Simulation summary

1. Nb2GaC MAX phase: hybrid DFT (HSE06) volume of the conventional unit cell (8 atoms) 114.3 Å³, volume per atom 14.29 Å³
2. In2Al3P2Sb3 [R3m]: hybrid DFT (HSE06) volume of the conventional unit cell (hexagonal axes) 832.6 Å³, number of formula units Z 3, volume per atom 27.75 Å³
3. rutile HfO2: HSEsol volume of the conventional unit cell 74.04 Å³, number of atoms in the cell 6
4. YMnCo4 [F-43m]: DFT (PBEsol) volume of the conventional unit cell 319.7 Å³, number of formula units Z 4